Computed values

Compound & Symmetry & Theory & B0 [GPa] \\
\hline
Zr4RuZn3 & P4/mmm & r2SCAN & 130 \\
La2N2Te & C2/c & r2SCAN & 72 \\
BaSnVF6 & P1 & r2SCAN+U & 41 \\
SrAgCuGe2 & F222 & MACE-MPA-0 (machine-learned potential) & 61 \\